DFT results

Q: What does Stillinger-Weber (force field) give for ordered Zn$_{0.25}$Hg$_{0.75}$Te in Amm2?
A: The unit cell volume (16 atoms) is 516.6 Å³.